Calculated properties

Crystal, Symmetry, Functional, Total magnetic moment [μB/formula unit]
FePb2SeTe2, C2/m, HSE06, 0.00
Sc6SbSe5, C2/m, r2SCAN, 0.00